DFT results

| formula | space group | case | method | result |
|---|---|---|---|---|
| LaPdNiP2 | I-4m2 | - | DFT-PBEsol | basal-plane ρλ 18.25 10⁻¹⁶ Ω m²; bulk resistivity × MFP, c direction 13.13 10⁻¹⁶ Ω m²; Poisson's ratio (Voigt–Reuss–Hill average) 0.294; longitudinal sound velocity vl (polycrystalline) 5.545 km s⁻¹; polycrystalline transverse sound velocity 2.997 km s⁻¹; Debye temperature from elastic wave velocities 394.9 K |
| BaCd₂Sb | P4mm | in the BaIn₂Sb lattice | DFT-r2SCAN | basal-plane ρλ 26.14 10⁻¹⁶ Ω m²; bulk resistivity × MFP, c direction 33.30 10⁻¹⁶ Ω m² |
| AlAsGaN | R3m | - | DFT-PBEsol | basal-plane ρλ 28.63 10⁻¹⁶ Ω m²; bulk resistivity × MFP, c direction 44.34 10⁻¹⁶ Ω m² |
| Ag₂As₂CaLa | P3̄m1 | - | DFT-PBEsol | basal-plane ρλ 20.09 10⁻¹⁶ Ω m²; bulk resistivity × MFP, c direction 48.42 10⁻¹⁶ Ω m²; Poisson's ratio (Voigt–Reuss–Hill average) 0.284; longitudinal sound velocity vl (polycrystalline) 4.091 km s⁻¹; polycrystalline transverse sound velocity 2.245 km s⁻¹; Debye temperature from elastic wave velocities 264.8 K |
| CY₂ | P3̄m1 | - | r²SCAN+D3(BJ)-ATM | basal-plane ρλ 15.77 10⁻¹⁶ Ω m²; bulk resistivity × MFP, c direction 34.83 10⁻¹⁶ Ω m² |
| NPdZr₂ | R3m | - | DFT-r2SCAN | basal-plane ρλ 12.22 10⁻¹⁶ Ω m²; bulk resistivity × MFP, c direction 45.70 10⁻¹⁶ Ω m² |
| GeTiZn | P6̄m2 | - | optPBE-vdW | basal-plane ρλ 15.32 10⁻¹⁶ Ω m²; bulk resistivity × MFP, c direction 9.637 10⁻¹⁶ Ω m² |
| La₂MgO₂ | I4/mmm | - | DFT-PBEsol | basal-plane ρλ 14.48 10⁻¹⁶ Ω m²; Poisson's ratio (Voigt–Reuss–Hill average) 0.277; longitudinal sound velocity vl (polycrystalline) 3.912 km s⁻¹; polycrystalline transverse sound velocity 2.174 km s⁻¹; Debye temperature from elastic wave velocities 251.9 K |
| AlNiPtZn | I4̄m2 | - | DFT-r2SCAN | basal-plane ρλ 15.16 10⁻¹⁶ Ω m²; bulk resistivity × MFP, c direction 6.529 10⁻¹⁶ Ω m² |
| IrPt₂ | I4/mmm | - | DFT-PBEsol | basal-plane ρλ 3.816 10⁻¹⁶ Ω m²; bulk resistivity × MFP, c direction 3.998 10⁻¹⁶ Ω m² |